First-principles data

SrPtZnGa2 in I-4m2 by r2SCAN -> reflectivity for light of wavelength 450 nm 46 %, reflectivity for light of wavelength 550 nm 57 %, reflectivity for light of wavelength 633 nm 65 %, reflectivity for light of wavelength 650 nm 66 %